DFT results

Crystal	Symmetry	Method	Remark	Result
Sn$_2$Pd$_4$Mg	R$\bar{3}$m, No. 166	DFT (r2SCAN)	-	unit cell volume (hexagonal axes) 377.1 Å³; number of formula units Z 3; volume per atom 17.96 Å³
Y6Co4NiPd	I4/mmm	DFT (r2SCAN)	-	cell volume 474.1 Å³; number of atoms in the cell 24
W$_3$Nb	Immm, No. 71	DFT (r2SCAN)	-	unit cell volume 261.3 Å³; number of atoms in the cell 16
LiRbCsI$_3$	Cmcm, No. 63	r²SCAN+rVV10	-	volume of the conventional unit cell 999.4 Å³; number of atoms in the cell 24
Co$_4$Ir$_3$	Imm2, No. 44	DFT (r2SCAN)	not the ground state; doubtful	unit cell volume 174.8 Å³; number of atoms in the cell 14
C$_{18}$H$_{22}$CoN$_4$O$_{16}$	P$\bar{1}$, No. 2	r²SCAN+rVV10	-	cell volume V (Z = 1) 596.6 Å³
Ti$_6$CSb	R$\bar{3}$, No. 148	optB88-vdW	-	unit cell volume (hexagonal axes, Z = 3) 390.6 Å³; volume per atom 16.27 Å³
KRbS	F$\bar{4}$3m, No. 216	DFT (r2SCAN)	-	conventional cell volume 437.3 Å³; number of formula units Z 4